Crystal; Symmetry; Functional; Result
ScInGaN3; P3m1; BLYP; "volume of the unit cell 72.43 Å³; number of formula units Z 1"
ordered Ge0.5Sn0.25Si0.25N; I-4; PET-OMAD-S (machine-learned potential); unit cell volume (16 atoms) 220.9 Å³
monoclinic TlGaSe2; -; OFR2; "unit cell volume (64 atoms) 1766 Å³; volume per atom 27.59 Å³"
MoNb2N3; P-3m1; r2SCAN; unit cell volume (Z = 1) 63.23 Å³
Ta2VSi2; P4/mbm; PET-OMat-S (machine-learned potential); "cell volume 150.3 Å³; number of atoms in the cell 10; volume per atom 15.03 Å³"
CsTlPdSe2; Imm2; r2SCAN; cell volume (10 atoms) 309.1 Å³
LiHSe; Cc; optB88-vdW; "unit cell volume 218.0 Å³; number of formula units Z 4"
ZrNiAuAl; P-3m1; PET-OMat-S (machine-learned potential); volume of the conventional unit cell (Z = 2) 134.1 Å³
Ga2O3; R-3; MACE-MPA-0 (machine-learned potential); unit-cell volume (hexagonal axes, Z = 6) 313.8 Å³
B2 Mo0.5W0.5; -; HSE06; "unit cell volume (2 atoms) 31.23 Å³; volume per atom 15.61 Å³"
ordered Hf0.5Zr0.5Ag4; C2/m; PBEsol; conventional cell volume (20 atoms) 349.0 Å³
Sc2InSe4; Cmcm; r2SCAN; "unit-cell volume 666.1 Å³; number of formula units Z 4"
U3Rh4Ge4; Immm; r2SCAN; "cell volume V 399.1 Å³; number of formula units Z 2; volume per atom 18.14 Å³"
TaSbS5; I4mm; PBE; unit cell volume (14 atoms) 526.0 Å³
CaTaO2N; Pmc21; vdW-DF-cx; "volume of the unit cell 243.8 Å³; number of atoms in the cell 20"
ordered Al0.75In0.25Sb; P-43m; PET-OMAD-S (machine-learned potential); unit cell volume (8 atoms) 242.7 Å³